Computed values

Task: estimate the PBE result for Cr5 Mn1 Y2 (space group R3m).
Answer: total spin moment 0.00 μB per formula unit

Task: estimate the PBEsol result for Li9Mg2CoO3 (space group P-3m1) (remark: another spin order may be lower).
Answer: magnetic moment 0.9 μB/formula unit

Task: estimate the r²SCAN result for Hf2 Mo3 Si4 (space group P4_12_12).
Answer: magnetic moment 0.00 μB/formula unit

Task: estimate the r²SCAN result for BeSiN2 (space group Pca21).
Answer: net magnetic moment 0.00 μB per formula unit

Q: What does r²SCAN+U give for Mn2 Ni1 O4 (space group Imma)?
A: The total magnetic moment is 6.00 μB per formula unit.

Q: What does r²SCAN give for Al4 Mo3 Ti9 (space group Pm-3m)?
A: The magnetic moment is 0.00 μB per formula unit.

Task: estimate the r²SCAN+rVV10 result for B1 K3 P2 (space group Immm).
Answer: net moment per formula unit 0.00 μB

Q: What does r²SCAN give for Fe1 W4 Zr9 (space group P6_3/mmc)?
A: The total magnetic moment is 0.00 μB per formula unit.

Task: estimate the r²SCAN result for Cu2ScS4 (space group P-3m1).
Answer: total spin moment per formula unit 0.00 μB

Task: estimate the r²SCAN result for Cl1 Mg2 N1 (space group R-3m).
Answer: total magnetic moment per formula unit 0.00 μB

Task: estimate the r²SCAN+rVV10 result for K2 O7 Sn3 (space group P-1).
Answer: magnetic moment per formula unit 0.00 μB

Task: estimate the r²SCAN result for Ge1 Mg3 Ru2 (space group Fd-3m).
Answer: total magnetic moment 0.00 μB per formula unit

Q: What does r²SCAN give for Al3 C1 (space group P1)?
A: The magnetic moment per formula unit is 0.00 μB.

Task: estimate the vdW-DF3-opt2 result for CeOs4P12 (space group Im-3).
Answer: net moment per formula unit 0.00 μB

Q: What does rVV10 give for Ba1 O11 V6 (space group P6_3/mmc)?
A: The total spin moment is 10.00 μB per formula unit.

Task: estimate the LDA (VWN) result for MnAlTe4 (space group P2/m) (remark: other calculations of this phase find no net moment).
Answer: total magnetic moment 2.74 μB/formula unit

Q: What does PBEsol give for Sc3Ga4 (space group Immm)?
A: The total spin moment is 0.00 μB/formula unit.

Q: What does r²SCAN give for K2 O6 Ta1 W1 (space group Fm-3m)?
A: The total spin moment is 0.00 μB per formula unit.

Q: What does r²SCAN+rVV10 give for Sc3Se2S2 (space group C2/m)?
A: The net magnetic moment per f.u. is 0.00 μB.

Q: What does PBEsol give for Cs2Pd2CoS4 (space group Fmmm) (remark: other calculations of this phase find no net moment)?
A: The net magnetic moment per f.u. is 1.00 μB.

Task: estimate the PBE+U result for Cr1 Li3 O4 Rb2 (space group Ibam) (remark: another spin order may be lower).
Answer: net magnetic moment 3.0 μB per formula unit

Task: estimate the PBE result for In1 O3 V1 (space group R32) (remark: another spin order may be lower).
Answer: net moment 2.00 μB/formula unit

Task: estimate the PBE result for Cr1 O6 Sr2 V1 (space group Fm-3m) (remark: other calculations of this phase find no net moment).
Answer: net moment per formula unit 2.75 μB

Q: What does PBE+U give for As2 Fe1 Li3 O8 (space group C2/c) (remark: another spin order may be lower)?
A: The total spin moment per formula unit is 5.00 μB.